We ran DFT-PBEsol on tetragonal Li2InGaTe4 in I-4 and found that its volume of the unit cell is 494.1 Å³ and its number of formula units Z is 2.
We ran SevenNet-0 (machine-learned potential) on orthorhombic gold(III) sulfide (Au2S3) in Fdd2 and found that its volume of the unit cell (Z = 8) is 896.0 Å³ and its volume per atom is 22.40 Å³.
We ran DFT-PBE on cubic Dy6Co6P17 in I-43m and found that its volume of the unit cell (Z = 2) is 975.0 Å³.
When trigonal CaH12O6Br2 in P321 is calculated with vdW-DF-cx, the volume of the unit cell (Z = 1) is 213.9 Å³ and the volume per atom is 10.18 Å³.